monoclinic Ca8Mg2Ni in C2/m, No. 12 was studied in DFT-r2SCAN, where its energy above the convex hull equals 69 meV/atom, its E_coh per atom equals 2.24 eV per atom, its N(E_F) equals 0.95 per eV per atom, its Sommerfeld parameter γ from the bare DOS at E_F equals 24.6 mJ/(mol K²) and its mass density equals 1.90 g/cc.

Within DFT-r2SCAN, tetragonal ZrAsP in P4/nmm, No. 129 is found to have an energy above the convex hull of 42 meV/atom, an E_coh per atom of 4.98 eV per atom, a N(E_F) of 0.35 per eV per atom, a Sommerfeld parameter γ from the bare DOS at E_F of 2.49 mJ/(mol K²) and a mass density of 6.10 g/cc.

Within r2SCAN+rVV10, hexagonal CmHBr2 in P6_3/mmc, No. 194 is found to have a constant-volume heat capacity at 50 K of 1.06 k_B per atom, a constant-volume heat capacity at 100 K of 1.80 k_B per atom, a constant-volume heat capacity at 200 K of 2.15 k_B per atom, a constant-volume heat capacity at 298 K of 2.33 k_B per atom, a constant-volume heat capacity at 600 K of 2.69 k_B per atom and a constant-volume heat capacity at 1000 K of 2.87 k_B per atom.

tetragonal La2Ir in P4_2/mnm, No. 136 was studied in DFT-r2SCAN, where its energy above the convex hull equals 6 meV/atom, its E_coh per atom equals 5.67 eV per atom, its N(E_F) equals 0.76 per eV per atom, its Sommerfeld parameter γ from the bare DOS at E_F equals 5.40 mJ/(mol K²), its mass density equals 7.70 g/cc and its formation energy with SOC equals -0.652 eV per atom.

monoclinic Cu2MgSiSe2S2 in C2, No. 5 was studied in DFT-r2SCAN, where its vib. entropy (50 K) equals 29.6 J/(mol K), its vib. entropy (100 K) equals 84.0 J/(mol K), its vib. entropy (200 K) equals 177.6 J/(mol K), its vib. entropy (298 K) equals 245.6 J/(mol K), its vib. entropy (600 K) equals 376.8 J/(mol K) and its vib. entropy (1000 K) equals 477.6 J/(mol K).

Within r2SCAN+rVV10, 3R-ZrCl2 in R3m is found to have a vib. entropy (50 K) of 4.8 J/(mol K), a vib. entropy (100 K) of 20.7 J/(mol K), a vib. entropy (200 K) of 54.9 J/(mol K), a vib. entropy (298 K) of 80.7 J/(mol K), a vib. entropy (600 K) of 130.2 J/(mol K) and a vib. entropy (1000 K) of 168.0 J/(mol K). Measurements on it find a standard entropy of 110 J/(mol K) (trigonal, 298 K).

Within PET-OMAD-S (machine-learned potential), ScPtAs in F-43m is found to have a minimum optical phonon frequency ω_min at the Γ point (imaginary modes negative) of 152.4 cm-1, a direction-averaged CLTE at room temperature of 9.297 ×10⁻⁶ K⁻¹, a Grüneisen constant γ at room temperature of 1.666, a heat capacity at constant pressure (300 K) of 71.28 J/(mol K) and an entropy (298.15 K) of 101.31 J/(mol K).

Hf3V4N7 in C2/m (on the lattice of Hf3Nb4N7) was studied in PBEsol+DMFT, where its coefficient of the T-linear term in the electronic heat capacity equals 8.48 mJ/(mol K²).

Cs2Al2As2O7 in Imm2 was studied in DFT-r2SCAN, where its vib. entropy (50 K) equals 57 J/(mol K), its vib. entropy (100 K) equals 129 J/(mol K), its vib. entropy (200 K) equals 244 J/(mol K), its vib. entropy (298 K) equals 333 J/(mol K), its vib. entropy (600 K) equals 523 J/(mol K) and its vib. entropy (1000 K) equals 679 J/(mol K).

Within PBEsol+DMFT, L12 Pd3Sn (+1.2% biaxial strain in the (001) plane) is found to have a coefficient of the T-linear term in the electronic heat capacity of 1.596 mJ/(mol K²).

tetragonal MnFeRh4Al2 in P4/mmm, No. 123 was studied in DFT-r2SCAN, where its energy above the convex hull equals 0.0 meV/atom, its E_coh per atom equals 5.42 eV per atom, its N(E_F) equals 0.12 per eV per atom, its Sommerfeld parameter γ from the bare DOS at E_F equals 2.16 mJ/(mol K²) and its mass density equals 8.91 g/cc.

tetragonal Ca2ZnAl in P4/mmm, No. 123 was studied in DFT-r2SCAN, where its energy above the convex hull equals 65 meV/atom, its E_coh per atom equals 2.53 eV per atom, its N(E_F) equals 0.53 per eV per atom, its Sommerfeld parameter γ from the bare DOS at E_F equals 5.04 mJ/(mol K²) and its mass density equals 2.86 g/cc.